First-principles data

formula & space group & theory & result \\
\hline
Sc-Pd-Ag compound Sc2Pd3Ag & P4mm & MACE-MPA-0 (machine-learned potential) & conventional cell volume (6 atoms) 106.6 Å³ \\
Na2TlInI4 & P2/m & r2SCAN & volume of the unit cell (Z = 1) 308.1 Å³; volume per atom 38.51 Å³ \\
K-Li-Pr-Bi compound K4Li2Pr4Bi5 & P-3m1 & r2SCAN & unit cell volume (Z = 1) 622.6 Å³ \\
rhodium germanide RhGe & Pnma & B3LYP & volume of the unit cell (Z = 4) 126.2 Å³ \\